Calculated properties

Task: estimate the HSE06 + spin-orbit coupling result for electrons in CoPSe (Pbca).
Answer: Seebeck coefficient at 300 K and a carrier concentration of 1e+18 cm⁻³ -530 μV/K, Seebeck coefficient at 300 K and a carrier concentration of 1e+19 cm⁻³ -333 μV/K, Seebeck coefficient at 300 K and a carrier concentration of 1e+20 cm⁻³ -146 μV/K and Seebeck coefficient at 300 K and a carrier concentration of 1e+21 cm⁻³ -93 μV/K

Q: What does r2SCAN + spin-orbit coupling give for holes in the valence band of rooseveltite (bismuth arsenate)?
A: The Seebeck coefficient at 300 K and a carrier concentration of 1e+18 cm⁻³ is 686 μV/K, the Seebeck coefficient at 300 K and a carrier concentration of 1e+19 cm⁻³ is 488 μV/K, the Seebeck coefficient at 300 K and a carrier concentration of 1e+20 cm⁻³ is 293 μV/K and the Seebeck coefficient at 300 K and a carrier concentration of 1e+21 cm⁻³ is 120 μV/K.

Task: estimate the HSE06 + spin-orbit coupling result for electrons in K2Zr(IO3)6 (R-3).
Answer: Seebeck coefficient at 300 K and a carrier concentration of 1e+18 cm⁻³ -674 μV/K, Seebeck coefficient at 300 K and a carrier concentration of 1e+19 cm⁻³ -476 μV/K, Seebeck coefficient at 300 K and a carrier concentration of 1e+20 cm⁻³ -279 μV/K and Seebeck coefficient at 300 K and a carrier concentration of 1e+21 cm⁻³ -84 μV/K

Task: estimate the r2SCAN + spin-orbit coupling result for holes in the valence band of Mo₂WSe₄S₂ (No. 156) (remark: The undoped crystal's own electrons and holes change the coefficient by 10 μV/K or more up to 10¹⁹ per cm³ at 900 K, and the second set's often at heavier doping and lower temperature too. Those values hang on the gap, and on giving electrons and holes the same relaxation time. r2SCAN usually makes a gap too narrow. HSE06 gives these bands a gap of 1.13 eV).
Answer: Seebeck coefficient at 300 K and a carrier concentration of 1e+18 cm⁻³ 478 μV/K, Seebeck coefficient at 300 K and a carrier concentration of 1e+19 cm⁻³ 283 μV/K, Seebeck coefficient at 300 K and a carrier concentration of 1e+20 cm⁻³ 119 μV/K and Seebeck coefficient at 300 K and a carrier concentration of 1e+21 cm⁻³ 46 μV/K